- SbTe glass (atomic ratio Sb:Te = 47:53): r2SCAN+rVV10 (remark: a learned potential made the glass; this method failed its lab check; its conductivities tend to be low) κAF at 100 K 0.148 W/(m K), κAF at 150 K 0.154 W/(m K), κAF at 200 K 0.156 W/(m K), κAF at 250 K 0.157 W/(m K), κAF at 400 K 0.159 W/(m K), κAF at 500 K 0.159 W/(m K)
- Al–La–Ba–Zr–O glass (12.8 at.% Al, 10.4 at.% La, 8.4 at.% Ba, 8.4 at.% Zr and 60 at.% O): r2SCAN (remark: a learned potential made the glass) εs 17.8
- Ru2Pu2CP2 (C2/m): r2SCAN Pu-site μ_spin magnitude (incl. SOC) 4.47 μB
- C6O3N6 (P63/m): r2SCAN+rVV10 hull distance 507 meV per atom, cohesive energy of the solid 5.50 eV/atom, theoretical density 1.79 g/cc
- half-Heusler NiScSb, positive charge carriers (holes): HSE06+SOC peak thermoelectric power factor per relaxation time at 300 K for a thermopower magnitude of 100 μV/K or more 6.8 ×10¹⁰ W/(m K² s)
- Hf4GaSn (Pbcm), 2 + 2 superlattice: r2SCAN volume per atom 20.8 Å³/atom
- Cu3In2GaSe6 (C2), (001) surface, ending in CuInSe2 over CuSe and, on the other side, ending in CuSe over Ga: r2SCAN averaged surface energy E_surf 0.41 J/m^2, isotropic part of the mean tensile surface stress 0.3 N/m
- Li3ScB2O6 (P21/c), temp. 600 K: r2SCAN median free path of the heat carriers 12 nm, median vg (heat carriers) 4.0 km s⁻¹, median τph (heat carriers) 2.5 ps
- V2NiS4 (Fd-3m): r2SCAN lightness (L*) 65, CIELAB red-green coordinate a* 3, b* -2, C* (CIELAB color) 3
- Na3O(OH) (Ima2): r2SCAN formation energy per atom -1.34 eV/atom
- Mg13Rh (C2/m): r2SCAN optical absorption per unit volume of a small spherical particle in water between 400 and 700 nm 9.1 μm²/μm³, optical absorption per unit volume of a small spherical particle in water between 700 and 1350 nm 2.3 μm²/μm³
- Co2PtS3 (I4/mmm): r2SCAN+rVV10 theoretical density 7.39 g/cc, formation energy ΔEcp relative to the most competing phases 216 meV per atom, cohesive energy of the solid 4.52 eV/atom, density of states at the Fermi energy 0.45 per eV per atom
- Nb5Si3 on Si(001): r2SCAN with HSE06 band edges (remark: this method failed its lab check) n-type Schottky barrier height 0.42 eV, p-type Schottky barrier height 0.70 eV
- AgInS2 (Pna21): r2SCAN ω_max 344 cm^-1, maximum ωLO(Γ) 344 cm^-1, first moment of the normalized phonon density of states 171 cm^-1, ΘD from the first moment of the phonon DOS 328 K, largest frequency gap in the phonon band structure 64 cm^-1, zero-point vibrational energy (ZPVE) 31.8 meV per atom [experimental value: AgInS2 (chalcopyrite, I-42d): Debye temperature 201 K]
- iron dinitride (Pnnm): HSE06 calculated band-gap energy 0.00 eV
- NbV3Ga2 (C2/m): r2SCAN magnetic moment per atom 0.00 μB/atom